Computed values

## Dy2O3 in Ia-3, Cr on Dy's site, site 8a at 0 0 0
HSE06 results
remark: 4f levels left out
transition level ε(+2/+1) measured from the VBM: 0.47 eV
transition level ε(+2/+1) measured down from the CBM: 5.01 eV
transition level ε(+1/0) measured from the VBM: 1.33 eV
donor ionization energy (+1/0): 4.15 eV
acceptor ionization energy (0/−1): 4.24 eV
transition level ε(0/−1) measured down from the CBM: 1.24 eV

## A15 Nb3Sb
r2SCAN results
electric field gradient Vzz at Nb: 1.91 ×10²¹ V/m²
niobium electric field gradient (EFG) asymmetry parameter: 0.00
magnitude of e²qQ/h at the Nb site: 14.8 MHz
highest-frequency Nb NQR line: 2.46 MHz
electric field gradient Vzz at Sb: 0.00 ×10²¹ V/m²

## YSI in Pmmn
LDA results
remark: doubtful
effective mass of electrons: 0.69 m0

## Mn3O4 (trimanganese tetraoxide) in I4_1/amd
optB88-vdW results
calculated minimum vertical gap between the valence and conduction bands: 0.81 eV

## HgIn4P4S in R3m
HSE12s results
calculated direct band gap: 1.194 eV

## Ta2CrCo3 in R-3m
r2SCAN results
magnetic transition temperature (MFA): 620 K
TCW: 599 K

## MnCr2Se6 in C2/m
r²SCAN+rVV10 results
Mn magnetic moment: 3.23 μB
Cr magnetic moment: 2.69 μB

## Rb2OsO2F4 in C2/m, +1.5% shear deformation between [010] and [100]
r2SCAN results
remark: without LO-TO splitting
highest phonon wavenumber at q = 0 (without LO–TO splitting): 955 cm-1

## film of Pna2_1 MgGeN2(010) on Pnma Sr2Ge(001)
r²SCAN+rVV10 results
work of separation per unit area: 1.43 J m-2
minimum distance across the interface d_min: 1.93 angstrom
interface dipole (ID): 1.57 eV

## a-In0.41Sn0.36Al0.23Ox
r²SCAN+rVV10 results
remark: a learned potential made the glass
⟨Z*⟩ of Al: 2.89 e
⟨Z*⟩ of In: 3.30 e
⟨Z*⟩ of O: -2.06 e
⟨Z*⟩ of Sn: 3.99 e

## ZrSnS4 in Cm
N12 results
remark: doubtful: it includes the strain energy of another functional's geometry
enthalpy of formation: -0.83 eV per atom

## BiCrTe2 in R-3m
r²SCAN+rVV10 results
magnetic moment: 0.00 Bohr magnetons per atom

## Li3N (lithium nitride) in Cmcm
PET-OMAD-S (machine-learned potential) results
enthalpy of formation: -0.43 eV per atom
measured: Li3N (P6/mmm): formation enthalpy = -165 kJ/mol (298 K)

## Li2Te2O5 (lithium ditellurite) in Pbcn, (110) face
r2SCAN results
surface ionization potential (IP): 6.18 eV

## RbCuInF6 in Imma
r2SCAN results
calculated minimum vertical gap between the valence and conduction bands: 1.23 eV

## film of Im-3 CoSb3(110) on F-43m CdTe(110)
r²SCAN+rVV10 results
minimum distance across the interface d_min: 2.50 angstrom

## Mn2GaCr3Se8 in R-3m, (10-14) surface
r2SCAN results
remark: may be polar
surface formation energy: 0.72 J m-2

## RbPbCl3 (rubidium lead trichloride) in R-3c, lattice fixed to that of RbPbBr3
HSE06 results
effective mass of electrons: 0.50 m0

## Ba3MgRh2O9 in P-3m1
r2SCAN results
closest Rh–O contact distance: 1.92 angstrom
closest Mg–O contact distance: 2.09 angstrom
closest Ba–O contact distance: 2.84 angstrom

## Li2Zn2AsP in Cm, +2.4% uniaxial strain along [100]
SevenNet-l3i5 (machine-learned potential) results
ΔE vs. the undeformed cell: 2.467 meV per atom
uniaxial tensile stress (negative in compression): 2.043 GPa

## Cr2RhC in R3m
r2SCAN results
worst-axis ρ0λ: 18.8 ×10⁻¹⁶ Ω m²

## K2NaGaAs2 in Ibam
r²SCAN+rVV10 results
max. phonon frequency: 235 cm-1
frequency of the highest longitudinal optical (LO) mode at the Γ point: 233 cm-1
mean phonon frequency: 135 cm-1
Debye characteristic temperature from the first moment of the phonon spectrum: 260 K
maximum phonon gap: 0 cm-1
zero-point vibrational energy (ZPVE): 25.2 meV per atom

## Sc2Ru2In in Immm
r2SCAN results
real part ε1 of the complex permittivity for 633 nm light: -1.3
imaginary relative permittivity (2nk) at 633 nm: 22

## Mo3Fe in Cmmm
r2SCAN results
interband ε2 at 0.5 eV: 99
interband ε2 at 0.75 eV: 69
interband ε2 at 1 eV: 54
interband ε2 at 1.25 eV: 41
interband ε2 at 1.5 eV: 37
interband ε2 at 2 eV: 30

## Cs2SO3 in P-3m1
r2SCAN results
energy separation between the two highest valence bands: 0.00 eV

## MnFeRu4Ga2 in P4/mmm
r2SCAN results
electric field gradient Vzz at Ru: -0.33 ×10²¹ V/m²
ruthenium electric field gradient (EFG) asymmetry parameter: 0.68
magnitude of e²qQ/h at the Ru site: 3.68 MHz
highest-frequency Ru NQR line: 1.03 MHz

## CdZnTe2 in P3m1, N_Te, Wyck. 1b, frac. coords. 1/3 2/3 0.85
HSE06 results
acceptor ionization energy (0/−1): 0.08 eV
transition level ε(0/−1) measured down from the CBM: 1.61 eV

## Co5PdPt2 in I4/mmm
r2SCAN results
absorption cross section per unit volume of a small sphere in water from 400 to 700 nm: 12 μm²/μm³
absorption cross section per unit volume of a small sphere in water from 700 to 1350 nm: 3.9 μm²/μm³

## amorphous aluminum silicon oxynitride (Al0.51Si0.49O0.928N0.545)
r²SCAN+rVV10 results
remark: a learned potential made the glass
mass density (ρ): 2.937 g/cm³
Young's modulus E: 163.546 GPa
⟨CN_cation⟩: 4.191
bond length (mean): 1.766 angstrom
formation energy E_f: -2.309 eV per atom

## K2NaAcCl6 in P2_1/c
r²SCAN+rVV10 results
ΔE_hull: 71 meV per atom
cohesive energy of the solid: 3.95 eV per atom
calculated density: 2.99 g/cm³
ΔHf (incl. SOC): -2.479 eV per atom

## In2Al3N3P2 in R3m
SevenNet-0 (machine-learned potential) results
remark: doubtful: it relaxed to a cell whose proportions differ from the given one's by over 8%; without LO-TO splitting
highest phonon wavenumber at q = 0 (without LO–TO splitting): 665 cm-1

## Pr6Fe13Au in I4/mcm
r2SCAN results
enthalpy of formation: -0.05 eV per atom